TaTiNb4Ge4 (space group P4/m)
functional: r2SCAN
unit-cell volume: 165.1 Å³
number of atoms in the cell: 10

ReCl3 (space group R-3m)
functional: B3LYP
remark: it relaxed far from the starting structure
unit-cell volume (hexagonal axes): 3426 Å³
number of formula units Z: 18

GdCo8Zn3 (space group R3m)
functional: PBE+U
unit-cell volume (hexagonal axes, Z = 3): 482.4 Å³

Ba3ZnO (space group I4/mcm)
functional: r2SCAN
unit-cell volume (Z = 4): 640.8 Å³